First-principles data

r²SCAN run on Rh2Pt3Cu (P4/mmm, #123) finished: DOS at the Fermi level (SOC included) = 1.10 per eV per atom, atomization energy per atom with SOC = 5.04 eV per atom
r²SCAN run on NaZnAlF6 (P-31c, #163) finished: zinc 3d occupation number per atom = 10, zinc 3d band centre (filled states only, valence band top at zero) = -2.50 eV, aluminum 3p occupation number per atom = 0.5, aluminum 3p band centre (filled states only, valence band top at zero) = -3.57 eV, fluorine 2p occupation number per atom = 5.7, fluorine 2p band centre (filled states only, valence band top at zero) = -2.31 eV
HSE run on Sr4Bi6O13 (Amm2) finished: volume = 18.2 Å³ per atom
r²SCAN run on samarium arsenate (I41/a, #88), T = 600 K finished: median free path of the heat carriers = 20 nm, median speed of heat-carrying phonons = 3.0 km s⁻¹, median τ of heat-carrying phonons = 5.1 ps